Formula & Space group & Functional & net magnetization [Bohr magnetons per atom] \\
\hline
CuNi$_{3}$O$_{4}$ (copper nickel oxide) & Cmmm & r2SCAN+U & 0.0 \\
Zn3BeTe4 & P-43m & HSEsol & 0.0 \\
BaNb2Co2As4 & P-3m1 & r²SCAN & 0.0 \\
Be$_{7}$O$_{6}$S & R3 & r²SCAN & 0.0 \\
TlNpPuO$_{6}$ (thallium neptunium plutonium oxide) & C2/m & r2SCAN+U & 0.3 \\
NiCuSb$_{2}$ (nickel copper antimonide) & P$\bar{3}$m1 & r²SCAN & 0.0 \\
Ti$_{4}$Pt$_{2}$B$_{9}$ (titanium platinum boride) & P3m1 & r²SCAN & 0.0 \\
CdMn$_{2}$SnO$_{6}$ (cadmium manganese tin oxide) & R3 & r2SCAN+U & 0.8 \\
LaRu4P12 & Im-3 & B3LYP & 0.0 \\
KFeSiO4 & P63 & r2SCAN+U & 0.0 \\
intermetallic V$_{2}$CoMg & F$\bar{4}$3m & r²SCAN & 0.7 \\
CaBi$_{6}$V$_{4}$O$_{20}$ (calcium bismuth vanadium oxide) & P$\bar{1}$ & r2SCAN+U & 0.0 \\